DFT results

| compound | symmetry | system | theory | remark | mean lattice thermal conductivity at 300 K by the Boltzmann equation in r2SCAN+U [W/(m K)] | lattice thermal conductivity in r2SCAN+U at 300 K in the worst direction [W/(m K)] | ratio of the best direction's lattice thermal conductivity to the worst's at 300 K by the Boltzmann equation in r2SCAN+U |
|---|---|---|---|---|---|---|---|
| Ni2Mn2Cr2O9 | P-3c1 | temperature: 300 | Boltzmann equation in r2SCAN+U | without scattering by spins | 27.13 | 26.8 | 1.04 |